Within r2SCAN+rVV10, monoclinic PbLi2GeTe4 (space group Cm) is found to have an electron effective mass me* at 10° from a of 0.60 mₑ, a me* along b of 0.61 mₑ and an electron m* at 10° relative to the a–b plane normal of 0.93 mₑ.